Computed values

We ran r2SCAN+rVV10 on C7H7CeN2O8 [P-1] and found that its mean atoms-in-molecules (AIM) basin volume for Ce is 16.7 Å³, its mean atoms-in-molecules (AIM) basin volume for C is 7.5 Å³, its mean atoms-in-molecules (AIM) basin volume for O is 15.8 Å³, its mean atoms-in-molecules (AIM) basin volume for N is 13.9 Å³ and its mean atoms-in-molecules (AIM) basin volume for H is 3.6 Å³.